First-principles data

Compound & Symmetry & Method & Result \\
\hline
CsPbF3 & R3c & r²SCAN & largest coupling of a longitudinal thickness vibration 12.5 %; largest longitudinal piezoelectric stress coefficient 0.89 C/m²; largest transverse coefficient e31,f of a clamped film 1.06 C/m²; largest harvesting figure e31,f²/ε 7.8 GPa; hydrostatic piezoelectric coefficient 9.3 pC/N; least principal strain coefficient in a field along the polar axis -9.4 pC/N \\
CeHfO₄ & P2₁, No. 4 & r²SCAN & largest coupling of a longitudinal thickness vibration 4.6 %; largest longitudinal piezoelectric strain coefficient 7.1 pC/N; largest longitudinal piezoelectric stress coefficient 2.15 C/m²; largest transverse coefficient e31,f of a clamped film 2.09 C/m²; largest longitudinal piezoelectric voltage coefficient 22.2 mV m/N; largest harvesting figure e31,f²/ε 14.2 GPa \\
NaCaTi₂VSiO₁₀ & C2, No. 5 & r²SCAN & largest coupling of a longitudinal thickness vibration 24.5 %; largest longitudinal piezoelectric strain coefficient 39.3 pC/N; largest longitudinal piezoelectric stress coefficient 6.33 C/m²; largest transverse coefficient e31,f of a clamped film 2.23 C/m²; largest longitudinal piezoelectric voltage coefficient 40.7 mV m/N; largest harvesting figure e31,f²/ε 13.7 GPa \\
K₂NbO₃(OH) & P1, No. 1 & r²SCAN & largest coupling of a longitudinal thickness vibration 46.3 %; largest longitudinal piezoelectric stress coefficient 5.81 C/m²; largest transverse coefficient e31,f of a clamped film 5.25 C/m²; largest harvesting figure e31,f²/ε 37.1 GPa; hydrostatic piezoelectric coefficient 40.2 pC/N; largest coupling of a shear thickness vibration 32.3 % \\
Li2YReO6 & R3 & r²SCAN & largest coupling of a longitudinal thickness vibration 2.4 %; largest longitudinal piezoelectric strain coefficient 6.1 pC/N; largest longitudinal piezoelectric stress coefficient 1.02 C/m²; largest transverse coefficient e31,f of a clamped film 1.13 C/m²; largest longitudinal piezoelectric voltage coefficient 25.3 mV m/N; largest harvesting figure e31,f²/ε 4.8 GPa \\
PbF2 & Amm2 & r²SCAN & largest coupling of a longitudinal thickness vibration 34.0 %; largest longitudinal piezoelectric strain coefficient 52.2 pC/N; largest longitudinal piezoelectric stress coefficient 2.50 C/m²; largest transverse coefficient e31,f of a clamped film 1.29 C/m²; largest longitudinal piezoelectric voltage coefficient 162.2 mV m/N; largest harvesting figure e31,f²/ε 4.7 GPa \\
KCaCoH₆ & F-43m, No. 216 & r²SCAN & largest coupling of a longitudinal thickness vibration 8.5 %; largest longitudinal piezoelectric strain coefficient 17.9 pC/N; largest longitudinal piezoelectric stress coefficient 0.74 C/m²; largest transverse coefficient e31,f of a clamped film 0.78 C/m²; largest longitudinal piezoelectric voltage coefficient 172.1 mV m/N; largest harvesting figure e31,f²/ε 6.5 GPa \\
Ag₂MgI₄ & I-42m, No. 121 & r²SCAN+rVV10 & largest coupling of a longitudinal thickness vibration 3.8 %; largest longitudinal piezoelectric strain coefficient 15.8 pC/N; largest longitudinal piezoelectric stress coefficient 0.23 C/m²; largest transverse coefficient e31,f of a clamped film 0.23 C/m²; largest longitudinal piezoelectric voltage coefficient 281.2 mV m/N; largest harvesting figure e31,f²/ε 1.0 GPa \\
Na3Sb(AsF6)2F6 & P312 & r²SCAN & largest coupling of a longitudinal thickness vibration 0.3 %; largest longitudinal piezoelectric strain coefficient 9.4 pC/N; largest longitudinal piezoelectric stress coefficient 0.06 C/m²; largest transverse coefficient e31,f of a clamped film 0.22 C/m²; largest longitudinal piezoelectric voltage coefficient 260.0 mV m/N; largest harvesting figure e31,f²/ε 1.4 GPa \\
Cs₂NbSCl₅ & I4mm, No. 107 & r²SCAN+rVV10 & largest coupling of a longitudinal thickness vibration 0.1 %; largest longitudinal piezoelectric strain coefficient 1.3 pC/N; largest longitudinal piezoelectric stress coefficient 0.03 C/m²; largest transverse coefficient e31,f of a clamped film 0.02 C/m²; largest longitudinal piezoelectric voltage coefficient 24.7 mV m/N; largest harvesting figure e31,f²/ε 0.0 GPa \\
BaGa₂SiS₆ & P1, No. 1 & r²SCAN+rVV10 & largest coupling of a longitudinal thickness vibration 2.5 %; largest longitudinal piezoelectric strain coefficient 12.9 pC/N; largest longitudinal piezoelectric stress coefficient 0.49 C/m²; largest longitudinal piezoelectric voltage coefficient 124.5 mV m/N; hydrostatic piezoelectric coefficient 5.0 pC/N; largest piezoelectric shear coefficient 22.4 pC/N \\
LiLaTa2O7 & I-4m2 & r²SCAN & largest coupling of a longitudinal thickness vibration 0.1 %; largest longitudinal piezoelectric strain coefficient 2.0 pC/N; largest longitudinal piezoelectric stress coefficient 0.17 C/m²; largest transverse coefficient e31,f of a clamped film 0.21 C/m²; largest longitudinal piezoelectric voltage coefficient 6.9 mV m/N; largest harvesting figure e31,f²/ε 0.2 GPa \\
KMg(CO₃)F & P-6, No. 174 & r²SCAN & largest coupling of a longitudinal thickness vibration 1.1 %; largest longitudinal piezoelectric strain coefficient 5.4 pC/N; largest longitudinal piezoelectric stress coefficient 0.22 C/m²; largest longitudinal piezoelectric voltage coefficient 99.0 mV m/N; hydrostatic piezoelectric coefficient 0.0 pC/N; largest piezoelectric shear coefficient 10.8 pC/N \\
Rb₂GeF₆ & P6₃mc, No. 186 & r²SCAN & largest coupling of a longitudinal thickness vibration 0.0 %; largest longitudinal piezoelectric strain coefficient 1.1 pC/N; largest longitudinal piezoelectric stress coefficient 0.03 C/m²; largest transverse coefficient e31,f of a clamped film 0.06 C/m²; largest longitudinal piezoelectric voltage coefficient 21.6 mV m/N; largest harvesting figure e31,f²/ε 0.1 GPa \\
wurtzite LiF & P6₃mc, No. 186 & r²SCAN & largest coupling of a longitudinal thickness vibration 24.9 %; largest longitudinal piezoelectric strain coefficient 31.2 pC/N; largest longitudinal piezoelectric stress coefficient 0.98 C/m²; largest longitudinal piezoelectric voltage coefficient 376.6 mV m/N; hydrostatic piezoelectric coefficient 4.7 pC/N; largest piezoelectric shear coefficient 36.3 pC/N \\